Simulation summary

compound & space group & system & theory & remark & result \\
\hline
IrBiYO$_{5}$ & No. 2 & - & HSE06+D3 & - & crystallographic density D$_{x}$ 9.33 g/cm3 \\
Y$_{4}$ZnC$_{2}$Bi & No. 187 & - & r²SCAN & - & magnetic polarization J 0.079 T; DOS spin polarization at E$_{F}$ -2 % \\
Y4PdPt3 & Pm & - & r²SCAN & - & unscreened free-carrier plasma energy ħω_p 3.73 eV; smallest principal value of unscreened ħω_p 3.05 eV; lowest plasmon energy 12.30 eV; solar absorptance of an opaque sample 45 %; daylight transmission at 10 nm thickness 33 %; energy width ΔE of the hyperbolic window 0.00 eV \\
TlAgCa & No. 187 & - & r²SCAN & - & imaginary part of the interband dielectric function at 0.5 eV 28; imaginary part of the interband dielectric function at 0.75 eV 12; imaginary part of the interband dielectric function at 1 eV 19; imaginary part of the interband dielectric function at 1.25 eV 13; imaginary part of the interband dielectric function at 1.5 eV 28; imaginary part of the interband dielectric function at 2 eV 14 \\
GaCrF3 & P-1 & - & r2SCAN+U+rVV10 & - & mean atomic spin moment of chromium including its induced spin density 4 Bohr magnetons \\
Pd$_{8}$Ru & No. 139 & - & r²SCAN & - & volume-normalized absorption cross section of a small nanosphere in water (400–700 nm) 12 μm²/μm³; volume-normalized absorption cross section of a small nanosphere in water (700–1350 nm) 2.7 μm²/μm³ \\
Ag2SbBS4 & Pmn21 & 121Sb Mössbauer spectrum & r²SCAN & - & isomer shift (IS) at the Sb site relative to InSb -5.76 mm/s; Mössbauer quadrupole coupling of antimony 8.32 mm/s; principal component of the electric field gradient at the antimony site -19.0 ×10²¹ V/m²; EFG asymmetry (Sb) 0.03 \\
stannite CuZn2GaSe4 & I-42m & - & r2SCAN with spin–orbit coupling & The undoped crystal's own electrons and holes change the coefficient by 10 μV/K or more up to 10¹⁸ per cm³ at 900 K, and the second set's often at heavier doping and lower temperature too. Those values hang on the gap, and on giving electrons and holes the same relaxation time. r2SCAN usually makes a gap too narrow. HSE06 gives these bands a gap of 1.73 eV & intrinsic Seebeck coefficient along the a axis at 600 K -658 μV/K; intrinsic Seebeck coefficient along the a axis at 900 K -432 μV/K; thermoelectric power of the undoped crystal parallel to the c axis at 600 K -647 μV/K; thermoelectric power of the undoped crystal parallel to the c axis at 900 K -434 μV/K \\
MnMgAc$_{2}$O$_{6}$ & No. 225 & - & r2SCAN+U & - & enthalpy of formation -3.2 eV atom⁻¹ \\
GaAu$_{2}$CaGe & No. 129 & - & r²SCAN & - & principal component of the electric field gradient at the calcium site 0.84 ×10²¹ V/m²; EFG asymmetry (Ca) 0.00; magnitude of e²qQ/h at the Ca site 0.826 MHz; position of the highest-frequency peak in the calcium NQR spectrum 0.177 MHz; principal component of the electric field gradient at the gallium site -1.93 ×10²¹ V/m²; EFG asymmetry (Ga) 0.00 \\
BeTe(110) (F$\bar{4}$3m)/ZnS(110) (F$\bar{4}$3m) junction & - & - & HSE06 & - & ΔE$_{v}$ (BeTe relative to ZnS) 1.81 eV \\
Pt(100) (Fm$\bar{3}$m)/Ni$_{3}$Sn$_{4}$(001) (C2/m), coincidence cell 4 & - & - & r2SCAN+rVV10 & - & interface separation energy 3.62 J m-2; d$_{min}$ (film–substrate) 2.44 Å; work function of Pt minus that of Ni$_{3}$Sn$_{4}$ 1.44 eV \\
C$_{10}$H$_{8}$Cu$_{3}$I$_{3}$N$_{2}$S & No. 2 & - & r2SCAN+rVV10 & - & distance between the nearest hydrogen and carbon atoms 1.08 Å; distance between the nearest nitrogen and carbon atoms 1.34 Å; first-neighbor distance r(C–C) 1.36 Å; distance between the nearest carbon and sulfur atoms 1.74 Å; distance between the nearest nitrogen and copper atoms 2.02 Å; distance between the nearest copper and sulfur atoms 2.27 Å \\
KV2SbO8 & Pnma & - & r²SCAN & - & F$_{vib}$(50 K) 72 meV/atom; F$_{vib}$(100 K) 70 meV/atom; F$_{vib}$(200 K) 59 meV/atom; F$_{vib}$(298 K) 41 meV/atom; F$_{vib}$(600 K) -50 meV/atom; F$_{vib}$(1000 K) -224 meV/atom \\
RuTlCs$_{2}$I$_{6}$ & No. 148 & - & r2SCAN+rVV10 & - & total magnetic moment per atom 0.0 μB/atom \\
La$_{6}$Sb$_{3}$AsSe$_{2}$ & No. 12 & - & r2SCAN+rVV10 & - & 46 component of the elastic stiffness tensor in Voigt notation -10.6 GPa \\
Ca3Zn3In & C2/m & - & r²SCAN & - & CIE 1976 lightness 83; redness (a*) 2; b* 6; colour coordinate C* (CIELAB) 7 \\
SnLa$_{2}$O$_{2}$ & No. 139 & - & r²SCAN & - & DOS at E$_{F}$ with SOC 0.30 per eV per atom \\
CuPdNi$_{4}$ & No. 12 & - & r²SCAN & - & total magnetic moment per atom 0.5 μB/atom \\
FeLa$_{2}$KO$_{6}$ & No. 148 & - & CHGNet 0.3.0+D3(BJ) (machine-learned potential) & - & V/N 14 Å3/atom \\
ScTa2Al4 & I4/mmm & - & r²SCAN & - & average volume of scandium atoms by Bader partitioning 12.3 Å³; average volume of tantalum atoms by Bader partitioning 20.9 Å³; average volume of aluminum atoms by Bader partitioning 17.3 Å³ \\
PdTeI$_{2}$ & No. 2 & holes in the valence band & HSE06 with spin–orbit coupling & - & thermoelectric power (TEP) at 900 K with doping of 1e+18 per cubic centimetre -88 μV/K; thermoelectric power (TEP) at 900 K with doping of 1e+19 per cubic centimetre 178 μV/K; thermoelectric power (TEP) at 900 K with doping of 1e+20 per cubic centimetre 285 μV/K; thermoelectric power (TEP) at 900 K with doping of 1e+21 per cubic centimetre 129 μV/K \\
PdNa$_{2}$O$_{2}$ & No. 71 & F$_{O}$ defect & r2SCAN with HSE06 band edges & - & no-phonon line energy for electron trapping by the defect in charge state +1 1.67 eV; reorganisation energy λ for electron capture by a centre of charge +1 0.59 eV; average phonon energy for electron capture in charge state +1 48 meV; lower limit on the Huang–Rhys factor for electron capture by a center of charge +1 12.3; classical barrier for electron capture by multiphonon emission at a center of charge +1 0.50 eV; luminescence band maximum for radiative capture of an electron by the defect with charge +1 1.08 eV \\
CeSrK$_{2}$F$_{8}$ & No. 119 & - & r²SCAN & - & E above hull 7 meV/atom; cohesive energy (E$_{coh}$) 5.00 eV atom⁻¹; crystallographic density D$_{x}$ 3.87 g/cm3 \\
AgNbO$_{7}$Se$_{2}$ & No. 63 & - & r2SCAN with spin–orbit coupling & The holes are so heavy that they may hop rather than move in bands, which the calculation assumes & intrinsic Seebeck coefficient at 900 K -836 μV/K \\
Zn$_{3}$Cs$_{2}$O$_{4}$ & No. 72 & at T = 300 K & r²SCAN & - & median mean free path Λ of thermal energy carriers 6.9 nm; median heat-carrier speed 2.0 km/s; τ$_{median}$ of heat-conducting phonons 3.4 ps \\
Ir$_{4}$YMg & No. 216 & - & HSE06 & - & enthalpy of formation -0.6 eV atom⁻¹ \\
Al$_{5}$B$_{2}$P$_{2}$Sb$_{5}$ & No. 160 & - & GGA-PBEsol & - & enthalpy of formation 0.1 eV atom⁻¹ \\
Au$_{6}$BaSi$_{2}$ & No. 123 & - & r²SCAN & - & mean Bader effective charge Q$_{B}$ of Ba 1.33 e; mean Bader effective charge Q$_{B}$ of Au -0.35 e; mean Bader effective charge Q$_{B}$ of Si 0.40 e \\
SnAu$_{9}$Ag$_{2}$ & No. 123 & - & r²SCAN & - & spectral reflectance R(λ) at 450 nm 54 %; spectral reflectance R(λ) at 550 nm 65 %; spectral reflectance R(λ) at 633 nm 75 %; spectral reflectance R(λ) at 650 nm 77 % \\
Ni$_{2}$Zr$_{2}$Hf & No. 127 & - & r²SCAN & - & imaginary part of the interband dielectric function at 3 eV 13; imaginary part of the interband dielectric function at 5 eV 8.1 \\
ordered Sb$_{2}$Se$_{0.75}$S$_{2.25}$ & No. 2 & F$_{Se}$ defect, atomic position 2i: 0.27, 0.3, 0.29 & r2SCAN+rVV10 with HSE06 band edges & - & zero-phonon energy for hole capture at a centre of charge -1 0.96 eV; structural relaxation energy after a defect of charge -1 captures a hole 0.77 eV; avg. phonon energy (h⁺ capture at q = -1) 10 meV; lower-bound Huang-Rhys factor for capture of a hole by the defect with charge -1 80.7; classical NMP hole-capture barrier (initial charge state -1) 0.01 eV \\